Simulation summary

Within r2SCAN+U, MoPO4 (Pnma) is found to have a spin polarisation of the current along its most favourable direction of 0.0 %, a maximum altermagnetic spin splitting of 0.00 eV, an avg. altermagnetic splitting ΔE_avg of 0.000 eV and an E(lowest non-altermagnetic order) − E(lowest altermagnetic order) of -0.5 meV per magnetic atom.
Zn3NSb (Pm-3m) was studied in DFT (PBEsol), where its lowest ω_opt(Γ) (< 0 if imaginary) equals -46.27 cm^-1.
Within r2SCAN meta-GGA, MgNiGa5 (P4/mmm) is found to have a net magnetization of 0.00 Bohr magnetons per atom.
Within r2SCAN meta-GGA, NaSnAsTe (Pca21) is found to have a net magnetization of 0.00 Bohr magnetons per atom.
Within r2SCAN meta-GGA, lutetium oxide bromide (P4/nmm) is found to have a ρ of 7.38 g/cm^3 and a cohesive energy of the solid of 5.97 eV/atom.
PdHfS4 (P-3m1) (temperature: 300) was studied in r2SCAN+rVV10, where its vdW-corrected r2SCAN phonon thermal conductivity κ_ph in the direction of best heat conduction at 300 K equals 51.2 W m⁻¹ K⁻¹, its isotopically pure average lattice thermal conductivity at 300 K (r2SCAN, BTE) equals 37.36 W m⁻¹ K⁻¹, its four-phonon contribution to the total scattering rate of heat-carrying phonons at 300 K (BTE, r2SCAN) equals 6 % and its thermal-conductivity-weighted median phonon mean free path at 300 K from r2SCAN BTE calculations equals 109.5 nm.
Ni2ZnB (Cmcm) (treated as non-magnetic) was studied in r2SCAN meta-GGA, where its enthalpy of formation equals -0.19 eV/atom.
Within DD-r2SCANH with spin-orbit coupling, Na3AgO2 (Ibam) is found to have a calculated bandgap of 3.34 eV.
tausonite (strontium titanium trioxide) was studied in DFT (PBEsol), where its average high-frequency dielectric constant equals 6.357. When SrTiO3 (Pm-3m) is measured, the electronic permittivity is 5.2 (perovskite).
Within DFT (PBEsol), TiTaN2 (P-3m1) (remark: without LO-TO splitting) is found to have a highest-frequency Γ mode without LO–TO splitting of 551 cm^-1.
Co2Ge3Te3 (R-3) was studied in r2SCAN+rVV10, where its hole effective mass in the heaviest direction equals 0.19 m₀, its energy separation to the next band at the valence band maximum equals 0.81 eV, its smallest splitting between the lowest and next conduction bands near the conduction band minimum equals 0.00 eV, its minimum energy spacing between the highest and second-highest valence bands near the band edge equals 0.69 eV and its conduction-band complexity factor equals 2.2.
H4Si6CO12 (R-3m) was studied in r2SCAN+rVV10, where its ρ equals 1.58 g/cm^3, its energy above the convex hull of competing phases equals 36 meV atom⁻¹ and its cohesive energy of the solid equals 5.90 eV/atom.
Within HSE06 hybrid DFT, K2PtSe2 (Immm) is found to have a calculated bandgap of 1.97 eV.
Within DFT (PBEsol), In (Im-3m) is found to have a cell parameter a of 3.727 Å, a ρ of 7.363 g/cm^3, an average distance from each atom to its closest neighbor of 3.228 Å and an average bond length from In to its 8 closest atoms of 3.228 Å. Experiment gives In (tetragonal, I4/mmm) a density of 7.286 g/cm³.
In2NbMoS4 (Pmm2) (wavelength: 633, thickness: 10) was studied in r2SCAN meta-GGA, where its lowest plasma energy ħω_p over all polarisations equals 0.31 eV, its ω_p,mid/ω_p,max (principal values) equals 1, its reflectance at 633 nm equals 39 %, its localised surface plasmon Q factor (−ε_1/ε_2) for 633 nm light equals 0.00, its L* equals 71 and its a* value equals -3.
cubic dilithium sulfide (-1.5% biaxial strain parallel to (110)) was studied in DFT (PBEsol), where its lowest ω_opt(Γ) (< 0 if imaginary) equals 339.3 cm^-1.